{"formula": "cesium tin lead bromide Cs2SnPbBr6", "sg": "P4/m", "xc": "r2SCAN", "unit cell volume (10 atoms) [Å³]": 399.9}
{"formula": "witherite (BaCO3)", "sg": "Pnma", "xc": "r2SCAN", "unit cell volume (Z = 4) [Å³]": 305.4}
{"formula": "CsLuSeTe", "sg": "R3m", "xc": "optB88-vdW", "unit cell volume (hexagonal axes, 12 atoms) [Å³]": 413.3}
{"formula": "Sc5Ti4N7", "sg": "C2/m", "xc": "r2SCAN", "unit cell volume (32 atoms) [Å³]": 383.0, "volume per atom [Å³]": 11.97}